Simulation summary

At the r²SCAN+U level, BaSrCoWO6 (space group R3m) shows a mean-field critical temperature of 33 K, a Curie–Weiss temperature of -33 K, a width of the magnon spectrum of 5.7 meV, a maximum magnon velocity v_max of 4.9 km/s and a minimum spin-wave velocity of 0.46 km/s.